Simulation summary

## Tb4Zn3Al (Pmmm)
r2SCAN results
remark: 4f moments left out
net magnetic moment: 0.00 μB/atom

## Zr4CoPd4Sn4 (P-43m)
r²SCAN+rVV10 results
net magnetic moment: 0.00 μB/atom

## Y3Te4 (C2/m)
r²SCAN+rVV10 results
net magnetic moment: 0.00 μB/atom

## Cu2NiF8 (P21/c)
r²SCAN+U results
net magnetic moment: 0.00 μB/atom

## Mg4MnB10 (P6/mmm)
r2SCAN results
remark: the magnetic order is undecided
net magnetic moment: 0.00 μB/atom

## CrMnCo4Al2 (R-3m)
HSE12 results
net magnetic moment: 1.41 μB/atom

## C6H6FeN3O2S (P-1)
r²SCAN+rVV10 results
net magnetic moment: 0.00 μB/atom

## CsNdS2 (P63/mmc)
SOGGA results
net magnetic moment: 0.75 μB/atom

## ScBeAlC2 (P3m1)
r2SCAN results
net magnetic moment: 0.00 μB/atom

## K2TiRuF6 (Fm-3m)
PBEsol+SOC results
remark: doubtful
net magnetic moment: 0.20 μB/atom

## Fe4AlSi3 (P4/mmm)
r2SCAN results
net magnetic moment: 0.00 μB/atom

## MnZn3Te4 (P-42m), +1.6% (110) biaxial strain
r2SCAN results
net magnetic moment: 0.00 μB/atom

## BaLuAgTe3 (Cmcm)
r2SCAN results
net magnetic moment: 0.00 μB/atom

## Zn4In3Ga3As6Te4 (P1)
r²SCAN+rVV10 results
net magnetic moment: 0.00 μB/atom

## Zr3MnGa3 (C2/m)
r2SCAN results
net magnetic moment: 0.00 μB/atom

## TbNbSi (P4/nmm)
HSE06 results
net magnetic moment: 2.28 μB/atom